Simulation summary

When cubic Rb2SnVI6 [Fm-3m, No. 225] is calculated with r²SCAN+U+rVV10, the E_above_hull is 82 meV/atom, the volumetric mass density is 4.40 g/cm^3 and the spin-orbit-corrected formation energy per atom is -0.990 eV per atom.